With r2SCAN meta-GGA, we obtain for manganese nickel nitride antiperovskite a slope of ln(magnetic moment) vs. ln(volume) of 0.87 and a bulk modulus under hydrostatic loading of 137 GPa. With r2SCAN meta-GGA, we obtain for YSi2TaO8 in No. 119 (remark: without LO-TO splitting) a highest phonon wavenumber at q = 0 (without LO–TO splitting) of 1070 cm^-1. Calculations on Ba4Te3Se in No. 221 with DFT (PBEsol) yield a low-frequency dielectric constant of 16. Calculations on Zn2TeSe in No. 160 (calculated at 300 K) with r2SCAN+rVV10 yield a 50% thermal conductivity accumulation frequency of 41 cm^-1 and a 90% thermal conductivity accumulation frequency of 80 cm^-1. With AM05, we obtain for A15 IrV3 a density of states within about 0.4 eV of the Fermi energy of 0.814 states/eV per atom. With r2SCAN meta-GGA, we obtain for PbLa2SrO6 in No. 148 a Debye temperature (elastic) of 331.0 K. Calculations on a cubic ScAl3 (111)/hexagonal Ti (0001) stack with r2SCAN+rVV10 yield a work of separation of 3.86 J m-2, a closest atomic contact across the interface of 2.82 angstrom and a work function difference (ScAl3 minus Ti) of -0.35 eV. Calculations on Ir2HfSc2 in No. 164 with PET-MAD-S 1.6 (machine-learned potential) yield a volume per atom of 20 Å3/atom. With r2SCAN and r2SCAN+rVV10, we obtain for barium ditelluride in No. 140 a max. polar LO freq. of 130 cm^-1. Calculations on WSeTe in P-3m1 with rVV10 yield a lowest optical-branch frequency at the BZ center (negative for an imaginary mode) of 15.59 cm^-1. Calculations on interstitial P in GaAlP2 in P-4m2 with HSE06 hybrid DFT (remark: further charges may be stable) yield an ε(+/-) − E_v of 1.35 eV and an E_c − ε(+/-) of 0.93 eV. Calculations on Ga6La in No. 125 with r2SCAN meta-GGA yield a calculated E_gap of 0.0 eV.